Computed values

r2SCAN+rVV10 run on monoclinic C₄H₁₆As₂N₂O₈ (space group P2₁/c, No. 14) finished: ⟨q_Bader⟩(C) = 0.28 e, ⟨q_Bader⟩(H) = 0.34 e, ⟨q_Bader⟩(As) = 2.80 e, ⟨q_Bader⟩(O) = -1.24 e, ⟨q_Bader⟩(N) = -1.14 e
SevenNet-l3i5 (machine-learned potential) run on MnFe4 (space group R-3m) finished: V/N = 11 Å3/atom
r2SCAN+rVV10 run on AgZn2GaTe4 (space group I-42m) finished: effective mass of electrons in the (001) plane = 0.11 m_e, c-axis electron effective mass = 0.11 m_e
RPBE run on pyrochlore Ca₂Ir₂O₇, (111) face finished: adsorption energy of atomic oxygen at the GGA-RPBE level = 1.57 eV, E_ads of OOH (RPBE) = 3.23 eV, O adsorption energy minus OOH adsorption energy (RPBE) = -1.66 eV
r²SCAN run on monoclinic AgSnTeO₆ (space group C2/c, No. 15) finished: ∂Eg/∂p = -11.4 meV/GPa, theoretical slope of Eg versus the natural logarithm of volume = 0.94 eV, theoretical slope of the minimum direct gap vs. ln(V/V0) = 0.61 eV, fractional change in magnetic moment per fractional change in volume = -0.03, B = 82.4 GPa
r2SCAN+rVV10 run on WP₂(021) grown on Ge₂As₂Te₅(0001) (remark: this method failed a lab check: work of separation) finished: work per unit area to separate the interface into two free surfaces = 0.43 J/m2
r²SCAN run on hexagonal Zr₄GaC₂S (space group P-6m2, No. 187) finished: density of states at the Fermi level = 0.24 per eV per atom
r2SCAN+rVV10 with HSE06 band edges run on FeAs₂(101)/MnO₂(110) junction finished: valence band step from MnO₂ to FeAs₂ = 0.85 eV, conduction band step from MnO₂ to FeAs₂ = 0.40 eV